Computed values

Q: What does r2SCAN+rVV10 give for CsAmI3 (Cmcm)?
A: The mean electron effective mass is 0.50 m_e.

Q: What does r2SCAN+rVV10 give for Cd3O2S (Cc)?
A: The mean electron effective mass is 0.08 m_e.

Task: estimate the DFT (r2SCAN) result for YSc2AlS6 (R3).
Answer: mean electron effective mass 1.20 m_e

Task: estimate the r2SCAN+rVV10 result for Cs3BP2 (C2/c).
Answer: mean electron effective mass 0.69 m_e

Task: estimate the DFT (r2SCAN) result for Li3Mg2USe6 (C2/m).
Answer: mean electron effective mass 6.00 m_e

Task: estimate the DFT (r2SCAN) result for K2HgCl2F2 (Pbam).
Answer: mean electron effective mass 0.61 m_e

Task: estimate the DFT-PBEsol result for CsCdAs3O6 (R3).
Answer: mean electron effective mass 0.89 m_e

Task: estimate the r2SCAN+rVV10 result for CH4FMgNa3O7P2 (P2_1/m).
Answer: mean electron effective mass 0.53 m_e

Task: estimate the r2SCAN+rVV10 result for WMo3Se8 (P-6m2).
Answer: mean electron effective mass 0.71 m_e

Task: estimate the r2SCAN+rVV10 result for C26H38N4NiO4 (P-1).
Answer: mean electron effective mass 8.80 m_e

Task: estimate the hybrid DFT (HSE06) result for Mg3Hg3Se5Te (P3m1) (remark: doubtful: the gap is so narrow that the bands may be inverted).
Answer: mean electron effective mass 0.08 m_e

Task: estimate the hybrid DFT (HSE06) result for ScO2 (C2/m) (+1.2% (001) biaxial strain) (remark: doubtful: the k-points may have missed a band edge, or a crossing of bands).
Answer: mean electron effective mass 1.40 m_e